First-principles data

crystal  symmetry  functional  average electron effective mass [m_e]
monoclinic C<sub>28</sub>H<sub>14</sub>O<sub>6</sub>  P2<sub>1</sub>/c, #14  r2SCAN+D3(BJ)  2.67
trigonal tin difluoride  P-3m1, #164  r2SCAN+rVV10  0.78